First-principles data

monoclinic NiAu2InO6 (space group No. 15) | DFT-HSE06 | electronic permittivity 6.74 | refractive index 2.60 | birefringence 0.647 | reflectance below the gap 0.197 | electronic polarisability 18.6 Å³ per formula unit
MgZnSn (space group P63mc) | DFT-r2SCAN | energy of formation -0.08 eV/atom
monoclinic Mg3HfTi2N6 (space group No. 12) | PET-OMat-S (machine-learned potential) | shear modulus (Hill average) 135.3 GPa | Young's modulus (Hill average) 329.6 GPa | Poisson's ratio (Hill average) 0.218 | longitudinal speed of sound in a polycrystal 8.108 km/s | transverse speed of sound in a polycrystal 4.868 km/s | elastic Debye temperature 733.3 K
LaCo2Ge2 (space group I4/mmm), on the lattice of LaAu2Ge2 | DFT-r2SCAN | net moment 0.56 μB/atom
tetragonal Zr2SiAsTe2 (space group No. 115) | HSE06+D3(BJ) | calculated band gap 0.00 eV
Ni9Zn2Ge (space group P4/mmm) | DFT-r2SCAN | net moment 0.29 μB/atom
orthorhombic Sr2ZnAl2 (space group No. 71) | DFT-r2SCAN | mean Bader charge (Sr) 1.24 e | mean Bader charge (Zn) -1.31 e | mean Bader charge (Al) -0.58 e
RaTe3 (space group P-421m) | DFT-HSE06 | calculated least direct gap 1.60 eV | calculated band gap with spin-orbit coupling 1.39 eV | calculated least direct gap with spin-orbit coupling 1.41 eV